First-principles data

MoS2: monolayer MoS2 with 1 Cl and 1 H added, and 1 S removed, structure e532cb by PBEsol → E − E_initial -0.36 eV
defect of charge −1 in silicon comprising 2 added Na, 1 added H and 1 missing Si (geometry 498312) by r²SCAN → E − E_initial -1.23 eV
α-Al2O3 + 1 C + 1 N + 1 O − 2 Al (q = −1, structure 955883) by PBEsol → E − E_initial 0.26 eV
AlN: AlN with 1 O and 2 Si added, and 2 Al removed, in charge state −2, structure 33f1de by r²SCAN → E − E_initial -2.48 eV